Computed values

Q: What does r2SCAN+U give for Cs3Np2Br9 (space group R-3c)?
A: The average Bader charge of Cs is 0.88 e, the average Bader charge of Np is 1.96 e and the average Bader charge of Br is -0.73 e.

Q: What does r2SCAN give for Pd14CuAg (space group Amm2)?
A: The average Bader charge of Pd is -0.03 e, the average Bader charge of Cu is 0.29 e and the average Bader charge of Ag is 0.13 e.

Q: What does r2SCAN give for CuRh2Se4 (space group C2/m)?
A: The average Bader charge of Cu is 0.54 e, the average Bader charge of Rh is 0.30 e and the average Bader charge of Se is -0.28 e.

Q: What does r2SCAN+U+rVV10 give for CrSbBr6 (space group C2)?
A: The average Bader charge of Cr is 1.49 e, the average Bader charge of Sb is 1.43 e and the average Bader charge of Br is -0.49 e.

Task: estimate the r2SCAN result for Mn2Si (space group P-62m).
Answer: average Bader charge of Mn 0.37 e and average Bader charge of Si -0.75 e

Task: estimate the r2SCAN result for La2Ru2In3 (space group P-1).
Answer: average Bader charge of La 1.22 e, average Bader charge of Ru -1.03 e and average Bader charge of In -0.13 e

Task: estimate the r2SCAN result for Ga8Rh3Tm3 (space group Immm).
Answer: average Bader charge of Tm 1.62 e, average Bader charge of Rh -0.99 e and average Bader charge of Ga -0.24 e

Q: What does r2SCAN give for Al7Ag2YLa2 (space group R-3m)?
A: The average Bader charge of La is 1.09 e, the average Bader charge of Y is 1.66 e, the average Bader charge of Ag is -1.58 e and the average Bader charge of Al is -0.10 e.

Task: estimate the r2SCAN result for BaAgCrSe3 (space group P21/m).
Answer: average Bader charge of Ag 0.19 e, average Bader charge of Ba 1.44 e, average Bader charge of Cr 1.27 e and average Bader charge of Se -0.97 e

Task: estimate the r2SCAN result for Pd4CaP2 (space group P42/mnm).
Answer: average Bader charge of Ca 1.44 e, average Bader charge of Pd -0.18 e and average Bader charge of P -0.36 e

Q: What does r2SCAN give for BaMo2O5(SeO3)2 (space group Cmc21)?
A: The average Bader charge of Ba is 1.73 e, the average Bader charge of Mo is 2.82 e, the average Bader charge of Se is 2.12 e and the average Bader charge of O is -1.06 e.

Q: What does r2SCAN+rVV10 give for SnCs2P2 (space group Ibam)?
A: The average Bader charge of Cs is 0.75 e, the average Bader charge of Sn is 0.91 e and the average Bader charge of P is -1.21 e.

Task: estimate the r2SCAN result for EuRbP4O12 (space group P21/c).
Answer: average Bader charge of Rb 0.91 e, average Bader charge of Eu 2.32 e, average Bader charge of P 3.87 e and average Bader charge of O -1.56 e

Task: estimate the r2SCAN result for CeBC (space group P212121).
Answer: average Bader charge of Ce 1.56 e, average Bader charge of B 0.79 e and average Bader charge of C -2.35 e

Q: What does r2SCAN give for Ag3PtCa6 (space group P21/m)?
A: The average Bader charge of Ca is 1.27 e, the average Bader charge of Pt is -2.29 e and the average Bader charge of Ag is -1.77 e.

Q: What does r2SCAN give for AuIr2Mg8 (space group C2/m)?
A: The average Bader charge of Mg is 1.50 e, the average Bader charge of Ir is -4.35 e and the average Bader charge of Au is -3.32 e.

Task: estimate the r2SCAN result for ordered Zr0.25Ti0.75As (space group P3m1).
Answer: average Bader charge of Zr 1.62 e, average Bader charge of Ti 1.46 e and average Bader charge of As -1.50 e

Task: estimate the r2SCAN result for MoCaB4 (space group P6/mmm).
Answer: average Bader charge of Ca 1.19 e, average Bader charge of Mo 1.14 e and average Bader charge of B -0.58 e

Task: estimate the r2SCAN result for RhIr8 (space group I4/mmm).
Answer: average Bader charge of Rh 0.12 e and average Bader charge of Ir -0.01 e

Q: What does r2SCAN give for PdNb3Ti2 (space group P-1)?
A: The average Bader charge of Ti is 0.83 e, the average Bader charge of Nb is -0.06 e and the average Bader charge of Pd is -1.50 e.

Q: What does r2SCAN+rVV10 give for Cs2SeCl6 (space group Fm-3m)?
A: The average Bader charge of Cs is 0.88 e, the average Bader charge of Se is 1.27 e and the average Bader charge of Cl is -0.50 e.

Q: What does r2SCAN give for Li2Mg6Au (space group P-3m1)?
A: The average Bader charge of Li is 0.84 e and the average Bader charge of Au is -3.97 e.

Task: estimate the r2SCAN result for tetragonal GeP (space group I4mm).
Answer: average Bader charge of Ge 0.62 e and average Bader charge of P -0.62 e

Task: estimate the r2SCAN result for Ir3Sc2Si (space group R-3m).
Answer: average Bader charge of Sc 1.64 e, average Bader charge of Ir -1.40 e and average Bader charge of Si 0.93 e

Q: What does r2SCAN give for La6Co2In (space group C2/m)?
A: The average Bader charge of La is 0.74 e, the average Bader charge of Co is -1.40 e and the average Bader charge of In is -1.66 e.

Q: What does r2SCAN give for PdAg2Au8 (space group C2/m)?
A: The average Bader charge of Pd is 0.08 e, the average Bader charge of Ag is 0.27 e and the average Bader charge of Au is -0.08 e.

Q: What does r2SCAN give for AlZn3Cu6 (space group P21/m)?
A: The average Bader charge of Cu is -0.33 e, the average Bader charge of Zn is 0.17 e and the average Bader charge of Al is 1.50 e.

Task: estimate the r2SCAN result for IrLaSi (space group P213).
Answer: average Bader charge of La 1.57 e, average Bader charge of Ir -2.41 e and average Bader charge of Si 0.83 e

Task: estimate the r2SCAN result for ferroelectric RbH2PO4 (space group Fdd2).
Answer: average Bader charge of Rb 0.90 e, average Bader charge of H 0.67 e, average Bader charge of P 3.86 e and average Bader charge of O -1.53 e

Q: What does r2SCAN give for SnTi2Zn2O7 (space group Cmcm)?
A: The average Bader charge of Zn is 1.34 e, the average Bader charge of Ti is 2.22 e, the average Bader charge of Sn is 1.52 e and the average Bader charge of O is -1.24 e.

Task: estimate the r2SCAN result for In4PtPd3 (space group R-3m).
Answer: average Bader charge of Pd -0.58 e, average Bader charge of Pt -1.08 e and average Bader charge of In 0.70 e

Task: estimate the r2SCAN result for Pd3NiCa2Ge4 (space group P-4m2).
Answer: average Bader charge of Ca 1.44 e, average Bader charge of Ni -0.24 e, average Bader charge of Pd -0.81 e and average Bader charge of Ge -0.05 e